{"formula": "Ga4GeSe3", "sg": "P2/c", "xc": "PBEsol", "volume [Å³ per atom]": 19.6}
{"formula": "manganese cobalt fluoride MnCoF6", "sg": "R-3", "xc": "r2SCAN", "remark": "not the ground state", "volume [Å³ per atom]": 11.8}
{"formula": "intermetallic SrPd6Ga4", "sg": "P-6m2", "xc": "r2SCAN", "volume [Å³ per atom]": 16.7}
{"formula": "sodium barium arsenide Na3BaAs2", "sg": "Immm", "xc": "r²SCAN+rVV10", "volume [Å³ per atom]": 26.9}
{"formula": "Pd2GaAl4", "sg": "R-3m", "xc": "r2SCAN", "volume [Å³ per atom]": 17.6}
{"formula": "scandium silver hafnium sulfide ScAgHfS4", "sg": "Imma", "xc": "r2SCAN", "volume [Å³ per atom]": 21.8}
{"formula": "intermetallic NbAg2Au", "sg": "I4/mmm", "xc": "r2SCAN", "volume [Å³ per atom]": 17.2}
{"formula": "RuCu3Al4", "sg": "P4/mmm", "xc": "PBEsol", "volume [Å³ per atom]": 13.0}
{"formula": "CaHg2Cl6", "sg": "P-1", "xc": "r²SCAN+rVV10", "volume [Å³ per atom]": 27.2}
{"formula": "3R-niobium disulfide", "xc": "r²SCAN+D3(BJ)", "volume [Å³ per atom]": 19.4}
{"formula": "Y2.167In3.833WO12", "sg": "R-3", "case": "chemically disordered alloy", "xc": "r2SCAN", "volume [Å³ per atom]": 12.8}
{"formula": "CeScNi2Ge2", "sg": "P-3m1", "xc": "r2SCAN", "volume [Å³ per atom]": 17.6}